formula; functional; remark; result
P6_3/mmc Cd (0001)/Immm Sr2PdO3 (001) stack; r2SCAN+rVV10; this method failed a lab check: work of separation; interfacial work of separation 0.69 J/m^2
Pn-3m SiC2N4 (100)/I4_1/a ZrGeO4 (001) stack; r2SCAN+rVV10; -; "interfacial work of separation 1.13 J/m^2; minimum atom–atom distance between film and substrate 1.68 Å; potential step due to the interface dipole 1.13 eV"
Pna2_1 MgSiN2 (010)/P4_32_12 ZnP2 (001) stack; r2SCAN+rVV10; -; "interfacial work of separation 1.25 J/m^2; minimum atom–atom distance between film and substrate 1.97 Å; potential step due to the interface dipole 0.103 eV"
Fm-3m CoSi2 (110)/F-43m CdS (110) stack; r2SCAN+rVV10; this method failed a lab check: work of separation; interfacial work of separation 0.957 J/m^2
P4/mmm TiAl (110)/Pbam PbZrO3 (100) stack; r2SCAN+rVV10; this method failed a lab check: work of separation; interfacial work of separation 1.25 J/m^2
P6_3/mmc Ru (0001)/Fddd TiSi2 (111) stack; r2SCAN+rVV10; -; "interfacial work of separation 4.23 J/m^2; minimum atom–atom distance between film and substrate 2.24 Å; ΔΦ (Ru relative to TiSi2) 0.532 eV"
I4/mmm Pt2Si(100) on Fddd TiSi2(111); r2SCAN+rVV10; -; "interfacial work of separation 2.99 J/m^2; minimum atom–atom distance between film and substrate 2.33 Å; ΔΦ (Pt2Si relative to TiSi2) 0.740 eV"
P-6m2 TaN (11-20)/Pm-3m TbZn (111) stack; r2SCAN+rVV10; -; "interfacial work of separation 3.63 J/m^2; minimum atom–atom distance between film and substrate 2.30 Å; ΔΦ (TaN relative to TbZn) 2.03 eV"
P2_12_12_1 BaGeO3 (001)/P4_2/mnm TiO2 (101) stack, coincidence cell 2; r2SCAN+rVV10; -; "interfacial work of separation 1.18 J/m^2; minimum atom–atom distance between film and substrate 2.06 Å; potential step due to the interface dipole -2.57 eV"
Pm-3m ScPt3 (100)/C2/m Ni3Sn4 (001) stack; r2SCAN+rVV10; -; "interfacial work of separation 3.69 J/m^2; minimum atom–atom distance between film and substrate 2.63 Å; ΔΦ (ScPt3 relative to Ni3Sn4) 0.86 eV"
P-6m2 WC(10-10) on Immm LiC(011), fit 2; r2SCAN+rVV10; this method failed a lab check: work of separation; interfacial work of separation 0.482 J/m^2
F-43m AlAs(110) on P-3m1 Mg3Sb2(0001); r2SCAN+rVV10; -; "interfacial work of separation 0.90 J/m^2; minimum atom–atom distance between film and substrate 2.54 Å; potential step due to the interface dipole 1.57 eV"